DFT results

* Y$_{2}$ZnGa (space group Immm): DFT-LDA density of states within about 0.4 eV of the Fermi energy 0.662 states/eV per atom
* TiVCP (space group P63mc): r2SCAN meta-GGA CIELAB lightness L* 76, a* coordinate in CIELAB color space 0.00, b* (CIELAB color) 5, CIELAB chroma C* 5
* amorphous Hf$_{0.73}$Ti$_{0.27}$O$_{2}$: r2SCAN meta-GGA (remark: a learned potential made the glass) ε(0) 21.197
* Sr$_{2}$LaSbO$_{6}$ (space group P2$_{1}$/c): r2SCAN meta-GGA incompressibility 130 GPa
* C10H4O2S2 (space group P21/c): r²SCAN+rVV10 elastic stiffness constant C$_{46}$ 0.1 GPa
* SrTe2O5 (space group P21/c): r2SCAN meta-GGA linear pressure coefficient of E$_{g}$ -76.9 meV/GPa, theoretical volumetric deformation potential of the energy gap 1.80 eV, theoretical logarithmic volume derivative of the minimum direct bandgap 1.80 eV, B 23.4 GPa
* Ag$_{2}$GaBO$_{4}$ (space group I$\bar{4}$): r2SCAN meta-GGA strongest infrared line wavenumber 844 cm⁻¹, intensity of the strongest IR band 2871 km/mol, IR intensity summed over all modes 5980 km/mol, maximum polar-mode LO frequency ω$_{LO}$ 954 cm⁻¹
* CaZn$_{2}$SnSi (space group I$\bar{4}$m2): SevenNet-0 (machine-learned potential) softest optical mode frequency at q = 0 (negative if unstable) 48.93 cm⁻¹
* Ca$_{3}$SnSe$_{4}$ (space group P4/mmm): r²SCAN+rVV10 electron eff. mass (ab plane) 0.093 m_0, electron m* (∥ c) 5.0 m_0
* SbO$_{2}$ (antimony(III,V) oxide) (space group P4$_{2}$/mnm): r2SCAN meta-GGA minimum plasma frequency over polarization directions 4.00 eV, intermediate-to-maximum principal plasma frequency ratio 1, solar absorptance α$_{s}$ (flat surface) 57 %, visible light transmittance of a film 20 nm thick 88 %
* CrN$_{2}$ (chromium dinitride) (space group P$\bar{6}$m2): ωB97X theoretical direct band gap 4.570 eV
* ScIr$_{5}$ (space group Cmmm): r2SCAN meta-GGA unscreened plasma frequency 4.95 eV, v$_{F}$,rms 4.12 ×10⁵ m/s, product of resistivity and mean free path 8.94 ×10⁻¹⁶ Ω m², smallest principal plasma frequency 3.92 eV, maximum Drude plasma frequency 5.67 eV, resistivity scaling figure of merit ρλ for the best axis 7.08 ×10⁻¹⁶ Ω m²